formula; space group; system; method; remark; result
BiNiSbO6; P42nm; at 300 K; r2SCAN+U; -; "phonon frequency at 50% of cumulative κ_lat (grain size 100 nm) 90 1/cm; phonon frequency at 90% of cumulative κ_lat (grain size 100 nm) 219 1/cm"
Ta2HfW3; Cmmm; on the lattice of Ta2NbW3; r2SCAN+D3(BJ)-ATM; -; near-Fermi-level density of states (DOS, window half-width ≈ 0.2 eV) 0.896 states/eV per atom
trigonal Ba2H3Br; P-3m1; -; r2SCAN meta-GGA; -; "rms vibrational amplitude of barium in the c direction at 298 K 0.113 angstrom; r.m.s. amplitude of thermal vibration of Ba transverse to the c-axis at T = 298 K 0.109 angstrom; rms vibrational amplitude of hydrogen in the c direction at 298 K 0.196 angstrom; r.m.s. amplitude of thermal vibration of H transverse to the c-axis at T = 298 K 0.178 angstrom; rms vibrational amplitude of bromine in the c direction at 298 K 0.119 angstrom; r.m.s. amplitude of thermal vibration of Br transverse to the c-axis at T = 298 K 0.141 angstrom"
CaGeO3; I41/a; -; HSE06 hybrid DFT; -; calculated Eg 4.58 eV
cubic Na2SrCdCl6; Fm-3m; -; r2SCAN meta-GGA; doubtful; orientationally averaged effective hole mass (harmonic average) 1.945 m0
tetragonal Ti4PdAg; P4/mmm; -; r2SCAN meta-GGA; -; formation enthalpy -0.24 eV/atom
magnesium oxide (001) (rock salt type) with an aluminum(111) overlayer; -; -; r2SCAN+rVV10; this method failed a lab check: a work of adhesion's change between two substrates; "interfacial work of separation 0.560 J m-2; Wad (capped at 2γ_metal) 0.556 J m-2; Young–Dupré contact angle 117 degrees"
tetragonal LaY4Rh5; P4/mmm; -; r2SCAN meta-GGA; -; mean atomic volume 20.5 Å3/atom